Crystal  Method  Remark  Result
81SnO₂–19Ga₂O₃ glass (mol%)  r²SCAN with HSE06's shift  a learned potential made the glass  calculated optical band gap E_g from the Tauc plot 2.461 eV; index of refraction (n) for 633 nm light 2.020
57.8HfO₂–35.3TiO₂–7La₂O₃ glass (mol%)  r²SCAN with HSE06's shift  a learned potential made the glass  calculated optical band gap E_g from the Tauc plot 4.414 eV; index of refraction (n) for 633 nm light 2.177
Si₀.₉₅Sr₀.₀₅O₀.₀₉₃N₁.₂₃₈ glass  r²SCAN with HSE06's shift  a learned potential made the glass  calculated optical band gap E_g from the Tauc plot 4.470 eV; index of refraction (n) for 633 nm light 2.001
58.2HfO₂–20.9TiO₂–9.9Ta₂O₅–11ZrO₂ glass (mol%)  r²SCAN with HSE06's shift  a learned potential made the glass  calculated optical band gap E_g from the Tauc plot 4.545 eV; index of refraction (n) for 633 nm light 2.136
As₂₂Si₁₆Se₆₂ glass  r²SCAN with HSE06's shift  a learned potential made the glass; this method failed a lab check: Tauc gap, between like materials  calculated optical band gap E_g from the Tauc plot 1.983 eV
amorphous Hf50Y31Zr19 oxide  r²SCAN with HSE06's shift  a learned potential made the glass  calculated optical band gap E_g from the Tauc plot 5.388 eV; index of refraction (n) for 633 nm light 2.079
amorphous Si74B16Mg10 oxynitride with 56% N  r²SCAN with HSE06's shift  a learned potential made the glass  calculated optical band gap E_g from the Tauc plot 5.106 eV; index of refraction (n) for 633 nm light 1.774
amorphous Zr37Al34Ta29 oxide  r²SCAN with HSE06's shift  a learned potential made the glass  calculated optical band gap E_g from the Tauc plot 4.84 eV; index of refraction (n) for 633 nm light 2.025
Ge₄₄In₁₁Se₂₇Te₁₈ glass  r²SCAN with HSE06's shift  a learned potential made the glass; this method failed a lab check: Tauc gap, between like materials  calculated optical band gap E_g from the Tauc plot 0.393 eV
19.8Al₂O₃–37.1SiO₂–28.7HfO₂–14.4MgO glass (mol%)  r²SCAN with HSE06's shift  a learned potential made the glass  calculated optical band gap E_g from the Tauc plot 5.973 eV; index of refraction (n) for 633 nm light 1.732
Si₄₂Te₅₈ glass  r²SCAN with HSE06's shift  a learned potential made the glass; this method failed a lab check: Tauc gap, between like materials  calculated optical band gap E_g from the Tauc plot 1.28 eV
Zr₀.₇₆Si₀.₂₄O₁.₁₇₂N₀.₅₅₂ glass  r²SCAN with HSE06's shift  a learned potential made the glass  calculated optical band gap E_g from the Tauc plot 3.705 eV; index of refraction (n) for 633 nm light 2.292
18.3In₂O₃–36.7SnO₂–33.1SiO₂–11.8MgO glass (mol%)  r²SCAN with HSE06's shift  a learned potential made the glass  calculated optical band gap E_g from the Tauc plot 3.136 eV; index of refraction (n) for 633 nm light 1.872
77TiO₂–23BaO glass (mol%)  r²SCAN with HSE06's shift  a learned potential made the glass  calculated optical band gap E_g from the Tauc plot 4.330 eV; index of refraction (n) for 633 nm light 2.184
39TiO₂–37SiO₂–24HfO₂ glass (mol%)  r²SCAN with HSE06's shift  a learned potential made the glass  calculated optical band gap E_g from the Tauc plot 4.338 eV; index of refraction (n) for 633 nm light 1.955